Simulation summary

crystal; space group; case; theory; remark; result
triclinic C₁₈H₁₄F₄I₂N₂S₂; P1̄; -; r²SCAN+rVV10; -; "number of electrons in occupied 3p states per S atom 3.8; mean energy of the filled sulfur 3p states measured from the valence band edge -3.16 eV; number of electrons in occupied 5p states per I atom 4.9; mean energy of the filled iodine 5p states measured from the valence band edge -1.28 eV; number of electrons in occupied 2p states per F atom 5.2; mean energy of the filled fluorine 2p states measured from the valence band edge -6.31 eV"
monoclinic InTiPSe₅; C2/m; -; HSE06; -; computed energy band gap 0.74 eV
rhombohedral MgHfO₃; R3̄; (0001) face; r²SCAN; -; surface IP 6.05 eV
monoclinic Sc₂GaGe; P2₁/m; -; r²SCAN; -; "plasma frequency ω_p 3.55 eV; RMS Fermi velocity 3.86 ×10⁵ m/s; λ × ρ_0 15.8 ×10⁻¹⁶ Ω m²; smallest intraband plasma frequency 2.18 eV; maximum plasma energy ħω_p 4.96 eV; product of resistivity and electron mean free path along the most favourable axis 8.22 ×10⁻¹⁶ Ω m²"
YCo2B2; C2/c; -; r²SCAN; -; "number of electrons in occupied 4d states per Y atom 2.1; barycentre of the filled part of the Y 4d band referenced to the Fermi energy -2.81 eV; number of electrons in occupied 3d states per Co atom 7.8; barycentre of the filled part of the Co 3d band referenced to the Fermi energy -1.99 eV; number of electrons in occupied 2p states per B atom 2.6; barycentre of the filled part of the B 2p band referenced to the Fermi energy -3.78 eV"
monoclinic SrCaLaBiO₆; Pc; -; r²SCAN; -; "high-frequency relative permittivity 4.16; lowest Γ-point optical vibrational wavenumber 69 cm-1; highest optical phonon frequency for q → 0 including the nonanalytic term 618 cm-1; mean polar phonon frequency 140 cm-1"
monoclinic VP₂; C2/m; -; r²SCAN; -; "second-order elastic constant C11 394 GPa; second-order elastic constant C12 56.1 GPa; second-order elastic constant C13 79.1 GPa; second-order elastic constant C22 284 GPa; second-order elastic constant C23 91.8 GPa; second-order elastic constant C33 320 GPa"
BeTe(110) with a Eu overlayer; -; -; r²SCAN with HSE06 band edges; "this method failed a lab check: a barrier's change between two contacts on one III–V crystal; this method failed a lab check: a barrier's change between two nitrides or other such compounds on Si or Ge"; "Schottky barrier to the conduction band 1.17 eV; Schottky barrier to the valence band 1.24 eV"